Simulation summary

Within r²SCAN+rVV10, Rb2NiTiS4 [P-1] is found to have a nearest neighbours (Ni–S) of 2.24 Å, a nearest neighbours (Ti–S) of 2.25 Å and a nearest neighbours (Rb–S) of 3.43 Å.

Within r2SCAN meta-GGA, Sc2Mg2Ag [I4/mmm] is found to have a nearest neighbours (Sc–Ag) of 2.94 Å and a nearest neighbours (Mg–Mg) of 3.04 Å.

Rh4IrPt4 [I4/mmm] was studied in r2SCAN meta-GGA, where its nearest neighbours (Rh–Rh) equals 2.68 Å and its nearest neighbours (Ir–Pt) equals 2.73 Å.

Within r2SCAN meta-GGA, La2PdGe3 [Imm2] is found to have a nearest neighbours (Pd–Ge) of 2.46 Å, a nearest neighbours (Ge–Ge) of 2.48 Å, a nearest neighbours (La–Ge) of 3.22 Å and a nearest neighbours (La–Pd) of 3.26 Å.

KNbI3Cl3 [R3m] was studied in r²SCAN+rVV10, where its nearest neighbours (Nb–Cl) equals 2.37 Å, its nearest neighbours (Nb–I) equals 2.75 Å and its nearest neighbours (K–Cl) equals 3.43 Å.

ScPd2Ge [Cmcm] was studied in r2SCAN meta-GGA, where its nearest neighbours (Pd–Ge) equals 2.52 Å and its nearest neighbours (Sc–Ge) equals 2.85 Å.

V2Ni3Pd2 [C2/m] was studied in r2SCAN meta-GGA, where its nearest neighbours (Ni–Ni) equals 2.47 Å, its nearest neighbours (V–Ni) equals 2.52 Å and its nearest neighbours (Ni–Pd) equals 2.55 Å.

Within r2SCAN meta-GGA, CaSbS3 [Pnma] is found to have a nearest neighbours (Sb–S) of 2.47 Å and a nearest neighbours (Ca–S) of 2.98 Å.

C10H11NO2 [P21] was studied in r²SCAN+rVV10, where its nearest neighbours (C–H) equals 1.09 Å, its nearest neighbours (C–N) equals 1.15 Å, its nearest neighbours (C–O) equals 1.24 Å and its nearest neighbours (C–C) equals 1.36 Å.

Ta2PtGa3 [P63/mmc] was studied in r2SCAN meta-GGA, where its nearest neighbours (Ga–Ga) equals 2.47 Å, its nearest neighbours (Pt–Ga) equals 2.53 Å and its nearest neighbours (Ta–Ta) equals 2.85 Å.

NbV2Ga [P4/mmm] was studied in r2SCAN meta-GGA, where its nearest neighbours (Nb–V) equals 2.71 Å and its nearest neighbours (V–Ga) equals 2.71 Å.

Within r2SCAN meta-GGA, Sc2ZnAl3 [Pmm2] is found to have a nearest neighbours (Zn–Al) of 2.51 Å, a nearest neighbours (Al–Al) of 2.57 Å, a nearest neighbours (Sc–Al) of 2.98 Å and a nearest neighbours (Sc–Zn) of 3.00 Å.

Within r2SCAN meta-GGA, Pd14GaSn [P4/mmm] is found to have a nearest neighbours (Pd–Ga) of 2.72 Å, a nearest neighbours (Pd–Pd) of 2.74 Å and a nearest neighbours (Pd–Sn) of 2.75 Å.

Sm3Au3Sb4 [I-43d] was studied in r²SCAN+rVV10, where its nearest neighbours (Au–Sb) equals 2.80 Å and its nearest neighbours (Sm–Au) equals 3.05 Å.

Within r²SCAN+rVV10, LaCuBi2 [P4/nmm] is found to have a nearest neighbours (Cu–Bi) of 2.74 Å, a nearest neighbours (Bi–Bi) of 3.23 Å and a nearest neighbours (La–Cu) of 3.32 Å.

Within r2SCAN meta-GGA, La2MgPtO6 [R-3] is found to have a nearest neighbours (Pt–O) of 2.01 Å, a nearest neighbours (Mg–O) of 2.04 Å and a nearest neighbours (La–O) of 2.40 Å.